Within r²SCAN+rVV10, monoclinic C4H6O6Zn (P21/c, No. 14) is found to have a ΔHf of -0.92 eV/atom. Within r2SCAN meta-GGA, Ti3W2MoB4 (Amm2) is found to have a ΔHf of -0.68 eV/atom. Within r²SCAN+U, monoclinic V3HfO9 (Cc, No. 9) is found to have a ΔHf of -2.69 eV/atom. Within r2SCAN meta-GGA, orthorhombic Zn3Ba2 (Immm, No. 71) is found to have a ΔHf of -0.21 eV/atom. CeCo(PO4)2 (C2/m) was studied in r²SCAN+U, where its ΔHf equals -2.62 eV/atom. triclinic RhHfO5B (P-1, No. 2) was studied in r2SCAN meta-GGA, where its ΔHf equals -2.39 eV/atom. Within r2SCAN meta-GGA, rhombohedral ZnSe (R3m, No. 160) is found to have a ΔHf of -0.85 eV/atom. Experimentally, ZnSe (stilleite, F-43m) has a formation enthalpy of -163 kJ/mol, or -0.845 eV/atom. Within r²SCAN+rVV10, CdSnSbAs (Cc) is found to have a ΔHf of -0.11 eV/atom. tetragonal Zn8Ni4Li (I4/mmm, No. 139) was studied in r2SCAN meta-GGA, where its ΔHf equals -0.23 eV/atom. monoclinic Cr2Na2SbS6 (C2/m, No. 12) was studied in r2SCAN meta-GGA, where its ΔHf equals -0.99 eV/atom. Within WC, tetragonal CoPt4Fe5 (P4/mmm, No. 123) (remark: doubtful: it includes the strain energy of another functional's geometry) is found to have a ΔHf of -0.17 eV/atom. Within r2SCAN meta-GGA, tetragonal MgLa4 (I4/m, No. 87) is found to have a ΔHf of -0.03 eV/atom. orthorhombic VTiMo2Se8 (Pmm2, No. 25) was studied in rVV10, where its ΔHf equals -0.65 eV/atom. Within r2SCAN meta-GGA, orthorhombic Zr6AlN4 (Cmcm, No. 63) is found to have a ΔHf of -1.51 eV/atom. Within r2SCAN meta-GGA, cubic GaCuPtMn (F-43m, No. 216) is found to have a ΔHf of -0.44 eV/atom. rhombohedral AmFrBr6 (R-3m, No. 166) was studied in r²SCAN+rVV10, where its ΔHf equals -1.33 eV/atom. orthorhombic Hg2MgSe3 (Imm2, No. 44) was studied in r²SCAN+D3(BJ), where its ΔHf equals -0.63 eV/atom. Ti2Si (I4/mcm) was studied in DFT (PBEsol), where its ΔHf equals -0.74 eV/atom. Within r2SCAN meta-GGA, orthorhombic Mo6Nb5Ta (Immm, No. 71) is found to have a ΔHf of -0.14 eV/atom. Within RPA@r²SCAN, trigonal Sr2NH (P-3m1, No. 164) is found to have a ΔHf of -0.66 eV/atom. NbMoVCrC2 (P4mm) was studied in DFT (PBEsol), where its ΔHf equals -0.30 eV/atom. tetragonal In3AuSb2Te2 (P-4m2, No. 115) was studied in r²SCAN+SOC, where its ΔHf equals -0.26 eV/atom. hP16-WB3 (P63/mmc, No. 194) was studied in r2SCAN meta-GGA, where its ΔHf equals -0.30 eV/atom. Within r2SCAN meta-GGA, monoclinic Sc4TeSe5 (C2, No. 5) is found to have a ΔHf of -1.83 eV/atom.